DFT results

| formula | space group | theory | result | expt. |
|---|---|---|---|---|
| rhombohedral BaSrRu2O8 | R-3, no. 148 | r²SCAN | G-modulus 14.6 GPa; E-modulus 39.6 GPa; Poisson's ratio 0.35; mass density 4.72 g/cm3; bulk modulus (K) 43.5 GPa; elastic anisotropy index Aᵁ 3.5 | - |
| monoclinic La6SbAs3Se2 | C2/m, no. 12 | r²SCAN+rVV10 | G-modulus 40.8 GPa; E-modulus 103 GPa; Poisson's ratio 0.26; mass density 6.20 g/cm3; bulk modulus (K) 70.2 GPa; elastic anisotropy index Aᵁ 1.3 | - |
| monoclinic ZnIn2SeS3 | P2/m, no. 10 | r²SCAN+rVV10 | G-modulus 21 GPa; E-modulus 54 GPa | - |
| monoclinic MnAlF7 | P21/c, no. 14 | r²SCAN+U | G-modulus 24 GPa; E-modulus 55 GPa | - |
| trigonal CaScRuO6 | P-31c, no. 163 | r²SCAN | G-modulus 46.7 GPa; E-modulus 122 GPa; Poisson's ratio 0.30; mass density 4.02 g/cm3; bulk modulus (K) 89.9 GPa; elastic anisotropy index Aᵁ 0.89 | - |
| monoclinic Ni3Sb2Te2 | Cm, no. 8 | r²SCAN | G-modulus 42.9 GPa; E-modulus 110 GPa; Poisson's ratio 0.28; mass density 8.08 g/cm3; bulk modulus (K) 81.5 GPa; elastic anisotropy index Aᵁ 0.14 | - |
| hexagonal Rb2ThIrO6 | P63mc, no. 186 | r²SCAN | G-modulus 28 GPa; E-modulus 74 GPa | - |
| CaCo2B6 | Immm | r²SCAN | G-modulus 150 GPa; E-modulus 366 GPa | - |
| trigonal Hf3Ta2C4 | P-3m1, no. 164 | r²SCAN | G-modulus 187 GPa; E-modulus 451 GPa | - |
| Co2AlS4 | Fd-3m | PBEsol | G-modulus 54 GPa; E-modulus 141 GPa | - |
| tetragonal Ba2SrIn2O6 | I4/mmm, no. 139 | r²SCAN | G-modulus 46.8 GPa; E-modulus 122 GPa; Poisson's ratio 0.30; mass density 6.26 g/cm3; bulk modulus (K) 103 GPa; elastic anisotropy index Aᵁ 0.68 | - |
| tetragonal Fe5Ir3 | P4/mmm, no. 123 | r²SCAN | G-modulus 114 GPa; E-modulus 295 GPa | - |
| alpha-ditin pyrophosphate | - | r²SCAN | G-modulus 24.2 GPa; E-modulus 55.3 GPa; Poisson's ratio 0.14; mass density 4.02 g/cm3; bulk modulus (K) 22.0 GPa; elastic anisotropy index Aᵁ 2.0 | Sn2P2O7 (phase not stated): density 4.009 g/cm³ (amorphous powder) |
| AsP | R-3m | r²SCAN+rVV10 | G-modulus 27.4 GPa; E-modulus 66.9 GPa; Poisson's ratio 0.22; mass density 4.31 g/cm3; bulk modulus (K) 25.8 GPa; elastic anisotropy index Aᵁ 6.1 | - |
| rhombohedral In2AlVO6 | R3, no. 146 | r²SCAN+U | G-modulus 75.0 GPa; E-modulus 199 GPa; Poisson's ratio 0.33; mass density 6.23 g/cm3; bulk modulus (K) 189 GPa; elastic anisotropy index Aᵁ 0.57 | - |
| In2TiSe5 | C2/m | r²SCAN | G-modulus 16 GPa; E-modulus 42 GPa | - |
| tetragonal V4FeNi5 | P4/mmm, no. 123 | r²SCAN | G-modulus 91.8 GPa; E-modulus 241 GPa; Poisson's ratio 0.31; mass density 7.99 g/cm3; bulk modulus (K) 217 GPa; elastic anisotropy index Aᵁ 2.7 | - |
| orthorhombic CaSc2S4 | Pnma, no. 62 | r²SCAN | G-modulus 41 GPa; E-modulus 104 GPa | - |
| orthorhombic MgHg2Te3 | Cmc21, no. 36 | r²SCAN+rVV10 | G-modulus 12.5 GPa; E-modulus 34.0 GPa; Poisson's ratio 0.36; mass density 6.53 g/cm3; bulk modulus (K) 41.0 GPa; elastic anisotropy index Aᵁ 0.35 | - |
| rhombohedral Ta2MoFe6 | R-3m, no. 166 | PBEsol | G-modulus 121 GPa; E-modulus 312 GPa | - |
| orthorhombic CuNi2Se6 | Pbca, no. 61 | r²SCAN | G-modulus 46 GPa; E-modulus 114 GPa | - |
| HfWN3 | Pnma | PBEsol | G-modulus 125.5 GPa; E-modulus 330 GPa | - |
| orthorhombic Sc2SeS2 | Immm, no. 71 | r²SCAN | G-modulus 37.9 GPa; E-modulus 94.1 GPa; Poisson's ratio 0.24; mass density 3.39 g/cm3; bulk modulus (K) 58.0 GPa; elastic anisotropy index Aᵁ 0.82 | - |
| AgTeSe | R3m | r²SCAN+rVV10 | G-modulus 9.5 GPa; E-modulus 27.0 GPa; Poisson's ratio 0.42; mass density 6.38 g/cm3; bulk modulus (K) 50.4 GPa; elastic anisotropy index Aᵁ 1.5 | - |